{"formula": "iron cobaltite", "sg": "P4_122, #91", "case": "temperature: 300, grain: 50", "xc": "Boltzmann equation in PET-OMat, on a structure that the potential relaxed and DFT didn't", "average phonon thermal conductivity at room temperature from Boltzmann transport with an ML potential [W/m·K]": 25.69, "highest principal lattice thermal conductivity at room temperature from the Peierls–Boltzmann equation with a machine-learned force field [W/m·K]": 28.12, "Boltzmann-transport lattice thermal conductivity κl along the poorest-conducting direction at room temperature from a machine-learned force field [W/m·K]": 24.48, "ratio of maximum to minimum directional lattice thermal conductivity at room temperature from the Boltzmann transport equation with a machine learning interatomic potential": 1.15, "Tr(κL)/3 of the isotope-pure crystal at room temperature from the phonon Boltzmann equation with an ML interatomic potential [W/m·K]": 25.74, "mean relative phonon linewidth at room temperature (BTE, machine-learning potential) [%]": 0.80}
{"formula": "Nb2RuRhGeAs", "sg": "R3m", "case": "temperature: 300, grain: 20", "xc": "Boltzmann equation in PET-MAD, on a structure that the potential relaxed and DFT didn't", "average phonon thermal conductivity at room temperature from Boltzmann transport with an ML potential [W/m·K]": 27.56, "highest principal lattice thermal conductivity at room temperature from the Peierls–Boltzmann equation with a machine-learned force field [W/m·K]": 28.71, "Boltzmann-transport lattice thermal conductivity κl along the poorest-conducting direction at room temperature from a machine-learned force field [W/m·K]": 25.26, "ratio of maximum to minimum directional lattice thermal conductivity at room temperature from the Boltzmann transport equation with a machine learning interatomic potential": 1.14, "Tr(κL)/3 of the isotope-pure crystal at room temperature from the phonon Boltzmann equation with an ML interatomic potential [W/m·K]": 29.00, "mean relative phonon linewidth at room temperature (BTE, machine-learning potential) [%]": 0.26}
{"formula": "lithium cadmium gallium arsenide (LiCdGa3As4)", "sg": "P-43m, #215", "case": "temperature: 300", "xc": "Boltzmann equation in PET-MAD, on a structure that the potential relaxed and DFT didn't", "average phonon thermal conductivity at room temperature from Boltzmann transport with an ML potential [W/m·K]": 11.06, "highest principal lattice thermal conductivity at room temperature from the Peierls–Boltzmann equation with a machine-learned force field [W/m·K]": 11.06, "Boltzmann-transport lattice thermal conductivity κl along the poorest-conducting direction at room temperature from a machine-learned force field [W/m·K]": 11.06, "ratio of maximum to minimum directional lattice thermal conductivity at room temperature from the Boltzmann transport equation with a machine learning interatomic potential": 1.00, "Tr(κL)/3 of the isotope-pure crystal at room temperature from the phonon Boltzmann equation with an ML interatomic potential [W/m·K]": 11.26, "mean relative phonon linewidth at room temperature (BTE, machine-learning potential) [%]": 0.87}
{"formula": "ZnSe", "sg": "F-43m", "case": "temperature: 300", "experimental value": "thermal conductivity = 19 W/(m K) (298 K)", "xc": "Boltzmann equation in PET-MAD, on a structure that the potential relaxed and DFT didn't", "average phonon thermal conductivity at room temperature from Boltzmann transport with an ML potential [W/m·K]": 21.61, "highest principal lattice thermal conductivity at room temperature from the Peierls–Boltzmann equation with a machine-learned force field [W/m·K]": 21.61, "Boltzmann-transport lattice thermal conductivity κl along the poorest-conducting direction at room temperature from a machine-learned force field [W/m·K]": 21.61, "ratio of maximum to minimum directional lattice thermal conductivity at room temperature from the Boltzmann transport equation with a machine learning interatomic potential": 1.00, "Tr(κL)/3 of the isotope-pure crystal at room temperature from the phonon Boltzmann equation with an ML interatomic potential [W/m·K]": 22.99, "mean relative phonon linewidth at room temperature (BTE, machine-learning potential) [%]": 0.89}
{"formula": "hafnium tin oxide (HfSnO4)", "sg": "Cmmm, #65", "case": "temperature: 300, grain: 20", "xc": "Boltzmann equation in PET-MAD, on a structure that the potential relaxed and DFT didn't", "average phonon thermal conductivity at room temperature from Boltzmann transport with an ML potential [W/m·K]": 32.01, "highest principal lattice thermal conductivity at room temperature from the Peierls–Boltzmann equation with a machine-learned force field [W/m·K]": 44.71, "Boltzmann-transport lattice thermal conductivity κl along the poorest-conducting direction at room temperature from a machine-learned force field [W/m·K]": 24.69, "ratio of maximum to minimum directional lattice thermal conductivity at room temperature from the Boltzmann transport equation with a machine learning interatomic potential": 1.81, "Tr(κL)/3 of the isotope-pure crystal at room temperature from the phonon Boltzmann equation with an ML interatomic potential [W/m·K]": 32.65, "mean relative phonon linewidth at room temperature (BTE, machine-learning potential) [%]": 1.04}
{"formula": "zinc beryllium sulfide (ZnBe4S5)", "sg": "I-4, #82", "case": "temperature: 300", "xc": "Boltzmann equation in PET-MAD, on a structure that the potential relaxed and DFT didn't", "average phonon thermal conductivity at room temperature from Boltzmann transport with an ML potential [W/m·K]": 29.91, "highest principal lattice thermal conductivity at room temperature from the Peierls–Boltzmann equation with a machine-learned force field [W/m·K]": 30.72, "Boltzmann-transport lattice thermal conductivity κl along the poorest-conducting direction at room temperature from a machine-learned force field [W/m·K]": 28.29, "ratio of maximum to minimum directional lattice thermal conductivity at room temperature from the Boltzmann transport equation with a machine learning interatomic potential": 1.09, "Tr(κL)/3 of the isotope-pure crystal at room temperature from the phonon Boltzmann equation with an ML interatomic potential [W/m·K]": 31.29, "mean relative phonon linewidth at room temperature (BTE, machine-learning potential) [%]": 0.47}
{"formula": "ytterbium magnesium vanadium oxide (YbMg6V2O9)", "sg": "P-3m1, #164", "case": "temperature: 300", "xc": "Boltzmann equation in PET-OMat, on a structure that the potential relaxed and DFT didn't", "average phonon thermal conductivity at room temperature from Boltzmann transport with an ML potential [W/m·K]": 10.94, "Tr(κL)/3 of the isotope-pure crystal at room temperature from the phonon Boltzmann equation with an ML interatomic potential [W/m·K]": 11.47, "mean relative phonon linewidth at room temperature (BTE, machine-learning potential) [%]": 1.14, "coherence fraction κC/κL at room temperature (MLIP, BTE) [%]": 5.77, "four-phonon scattering fraction for heat-carrying phonons at room temperature (BTE, MLIP) [%]": 7.7, "cutoff MFP giving half of the total lattice thermal conductivity at room temperature by the BTE with a machine-learned force field [nm]": 11.7}
{"formula": "CsNaSnTe3", "sg": "Pbca", "case": "temperature: 300", "xc": "Boltzmann equation in PET-MAD, on a structure that the potential relaxed and DFT didn't", "average phonon thermal conductivity at room temperature from Boltzmann transport with an ML potential [W/m·K]": 0.21, "highest principal lattice thermal conductivity at room temperature from the Peierls–Boltzmann equation with a machine-learned force field [W/m·K]": 0.26, "Boltzmann-transport lattice thermal conductivity κl along the poorest-conducting direction at room temperature from a machine-learned force field [W/m·K]": 0.19, "ratio of maximum to minimum directional lattice thermal conductivity at room temperature from the Boltzmann transport equation with a machine learning interatomic potential": 1.42, "Tr(κL)/3 of the isotope-pure crystal at room temperature from the phonon Boltzmann equation with an ML interatomic potential [W/m·K]": 0.21, "mean relative phonon linewidth at room temperature (BTE, machine-learning potential) [%]": 7.95}